* CdHfPd6 [P4/mmm]: rMS-RPBEl cell volume V 126.4 Å³, number of formula units Z 1
* ordered TiAuAl0.5In0.5 [P-4m2]: LDA cell volume V 113.0 Å³, number of atoms in the cell 6